- NaCdF3 (R3c): PET-MAD-S 1.6 (machine-learned potential) cell volume (hexagonal axes, 30 atoms) 425.3 Å³
- CsK4AuAs2 (P63/mmc): r2SCAN+rVV10 conventional cell volume (Z = 2) 561.0 Å³
- tetragonal Mo$_{2}$RuIr$_{5}$Al$_{4}$ (I4/mmm, no. 139): hybrid DFT (HSE06) unit cell volume 326.9 Å³, number of atoms in the cell 24, volume per atom 13.62 Å³
- rhombohedral La$_{3}$Au$_{4}$ (R$\bar{3}$, no. 148): DFT (r2SCAN) unit-cell volume (hexagonal axes) 1081 Å³, number of atoms in the cell 42
- BaCaPd2Si2 (P4mm): OFR2 volume of the conventional unit cell 137.1 Å³, number of formula units Z 1, volume per atom 22.85 Å³
- hexagonal NbAs (P$\bar{6}$m2, no. 187): mBEEF unit cell volume (2 atoms) 34.09 Å³, volume per atom 17.04 Å³
- tetragonal Ce$_{3}$Si$_{6}$N$_{11}$ (P4bm, no. 100): DFT (r2SCAN) conventional cell volume (40 atoms) 498.4 Å³
- trigonal InGaAlAs$_{3}$ (P3m1, no. 156): GFN1-xTB (tight binding) unit-cell volume (6 atoms) 143.1 Å³, volume per atom 23.86 Å³
- cubic SrMgLa$_{2}$ (Fm$\bar{3}$m, no. 225): MACE-MPA-0 (machine-learned potential) unit cell volume (16 atoms) 579.7 Å³
- EuGe2-type BaSi$_{2}$: SOGGA volume of the conventional unit cell (3 atoms) 71.94 Å³, volume per atom 23.98 Å³
- orthorhombic Cd$_{2}$NbSbO$_{7}$ (Imma, no. 74): DFT (r2SCAN) volume of the conventional unit cell (Z = 4) 556.6 Å³, volume per atom 12.65 Å³
- monoclinic Ba$_{4}$ZrAs$_{4}$ (P2$_{1}$/c, no. 14): DFT (r2SCAN) unit cell volume (Z = 4) 1325 Å³
- tetragonal Pt$_{5}$AuP (P4/mmm, no. 123): DFT (PBEsol) unit cell volume (Z = 1) 107.2 Å³, volume per atom 15.32 Å³
- HfNbO₄ (I4̄m2): DFT (r2SCAN) unit cell volume 162.4 Å³, number of atoms in the cell 12
- tetragonal Ba$_{2}$Y$_{2}$O$_{4}$IBr (P4mm, no. 99): DFT (PBEsol) unit cell volume 452.4 Å³, number of formula units Z 2
- rhombohedral ScYAl$_{2}$O$_{6}$ (R32, no. 155): PET-MAD-S 1.6 (machine-learned potential) unit cell volume (hexagonal axes) 293.9 Å³, number of formula units Z 3
- monoclinic PbSn$_{2}$ClF$_{5}$ (Cm, no. 8): r2SCAN+rVV10 cell volume (18 atoms) 322.9 Å³
- trigonal Pt$_{2}$NiAgAl$_{6}$ (P3m1, no. 156): hybrid DFT (HSE06) unit-cell volume (Z = 1) 157.1 Å³, volume per atom 15.71 Å³
- InGa3O6 (Cm): SevenNet-l3i5+D3(BJ) (machine-learned potential) unit cell volume 233.2 Å³, number of formula units Z 2
- Lu2O2S (P-3m1): DFT (PBEsol) unit cell volume (Z = 1) 75.64 Å³, volume per atom 15.13 Å³
- tetragonal RuCu$_{7}$ (P4/mmm, no. 123): DFT-LDA conventional cell volume 90.67 Å³, number of atoms in the cell 8
- SnTaS2 (P63/mmc): vdW-DF3-opt2 volume of the conventional unit cell 166.7 Å³, number of formula units Z 2
- Ge3Bi2S6 (R3m): DFT-LDA unit cell volume (hexagonal axes, Z = 3) 691.1 Å³
- SnIrO4 (P2/m): r2SCAN+rVV10 unit cell volume 203.0 Å³, number of atoms in the cell 18